Computed values

FeBiO₃ (space group R3m) was studied in r2SCAN (remark: other calculations of this phase find no net moment), where its net magnetic moment equals 5.0 μB per formula unit.
Within r2SCAN, Cu₂CaSi (space group P6₃/mmc) is found to have a net magnetic moment of 0.00 μB per formula unit.
Ni₂LiNaO₄ (space group P1̄) was studied in PBEsol (remark: another spin order may be lower), where its net magnetic moment equals 2.0 μB per formula unit.
Within r2SCAN, LiMgIn4 (space group P4/mmm) is found to have a net magnetic moment of 0.00 μB per formula unit.